Calculated properties

r²SCAN+rVV10 run on Pb2O3 in P21/c finished: cell volume V = 306.8 Å³, number of formula units Z = 4
r2SCAN run on Y3InN4 (yttrium indium nitride) in #65 finished: cell volume V = 227.2 Å³, number of formula units Z = 2, volume per atom = 14.20 Å³
r2SCAN run on Ti29N32 in Pmm2 finished: cell volume V (Z = 1) = 621.6 Å³
EAM (force field) run on intermetallic Zr2FeAu3 in #166 finished: cell volume V (hexagonal axes, Z = 3) = 325.8 Å³
OFR2 run on ZrSe (zirconium selenide) in #194 finished: cell volume V (4 atoms) = 78.27 Å³, volume per atom = 19.57 Å³
r²SCAN+rVV10 run on CrOF in #147 finished: cell volume V (18 atoms) = 191.3 Å³
r2SCAN run on YAl7V24O72 (yttrium aluminum vanadium oxide) in #2 finished: cell volume V (Z = 1) = 1544 Å³, volume per atom = 14.85 Å³
rev-vdW-DF2 run on LuSBr in #59 finished: cell volume V = 165.0 Å³, number of formula units Z = 2
MACE-MPA-0 (machine-learned potential) run on Fe4Pd3Pt2 in Imm2 finished: cell volume V (Z = 2) = 256.5 Å³
r2SCAN run on Ag2In2Te3S in #5 finished: cell volume V = 502.9 Å³, number of formula units Z = 2
rev-vdW-DF2 run on Hf2ZrSe4Te2 in #8 finished: cell volume V (18 atoms) = 481.8 Å³
SCAN0 run on chalcopyrite AgInS2 in I-42d finished: cell volume V (16 atoms) = 387.9 Å³